First-principles data

| crystal | symmetry | functional | result |
|---|---|---|---|
| monoclinic C2H6Cd | P21/c, monoclinic | rVV10 | volume of the conventional unit cell 371.2 Å³; number of atoms in the cell 36 |
| orthorhombic Ag2CdS2Te2Ti | Fmm2, orthorhombic | DFT-HSE06 | volume of the conventional unit cell 887.7 Å³; number of atoms in the cell 32 |
| rhombohedral CGe3 | R-3m, rhombohedral | DFT-PBEsol | volume of the conventional unit cell (hexagonal axes) 412.3 Å³; number of atoms in the cell 24; volume per atom 17.18 Å³ |
| CdZn7Se8 | F-43m | DFT-HSE06 | volume of the conventional unit cell 1526 Å³; number of formula units Z 4 |
| hexagonal AsNaZn | P-6m2, hexagonal | MACE-MPA-0 (machine-learned potential) | volume of the conventional unit cell 70.71 Å³; number of atoms in the cell 3; volume per atom 23.57 Å³ |
| cubic Nb2OsTc | Fm-3m, cubic | DFT-r2SCAN | volume of the conventional unit cell (16 atoms) 255.7 Å³; volume per atom 15.98 Å³ |
| monoclinic Cs4ORb2Te2 | C2/m, monoclinic | DFT-r2SCAN | volume of the conventional unit cell 740.9 Å³; number of atoms in the cell 18 |
| rhombohedral Ag2La2Zn15 | R-3m, rhombohedral | DFT-r2SCAN | volume of the conventional unit cell (hexagonal axes, Z = 3) 948.5 Å³ |
| L12 Al3Hf | - | DFT-r2SCAN | volume of the conventional unit cell 66.86 Å³; number of formula units Z 1 |
| tetragonal AgAuSn4 | P4/mmm, tetragonal | DFT-PBEsol | volume of the conventional unit cell (6 atoms) 149.2 Å³; volume per atom 24.87 Å³ |
| In3GaPAs3 | Pm | DFT-PBEsol | volume of the conventional unit cell 417.1 Å³; number of formula units Z 2; volume per atom 26.07 Å³ |
| orthorhombic NbSn2 | Fddd, orthorhombic | r²SCAN+rVV10 | volume of the conventional unit cell (48 atoms) 1069 Å³ |
| rhombohedral AlO3Sc | R-3c, rhombohedral | DFT-PBE | volume of the conventional unit cell (hexagonal axes, Z = 6) 291.2 Å³; volume per atom 9.705 Å³ |
| SiSn | P3m1 | DFT (LDA) | volume of the conventional unit cell 210.7 Å³; number of atoms in the cell 8 |
| hexagonal Si2Y | - | PET-MAD-S 1.6 (machine-learned potential) | volume of the conventional unit cell 57.59 Å³; number of atoms in the cell 3; volume per atom 19.20 Å³ |
| monoclinic Au3GdO6 | C2/c, monoclinic | HSEsol | volume of the conventional unit cell (Z = 8) 1070 Å³; volume per atom 13.37 Å³ |